IrSbP in P21/c, no. 14, under biaxial strain of -1.5% in the (001) plane by PBEsol -> strain energy 10.08 meV per atom, average of the two in-plane principal stresses (tension taken as positive) -5.978 GPa
RbCl2F in P4/mmm, +1% uniaxial strain along [100], other dimensions held by r2SCAN -> strain energy 0.259 meV per atom, longitudinal stress in uniaxial tension (+) or compression (−) 0.305 GPa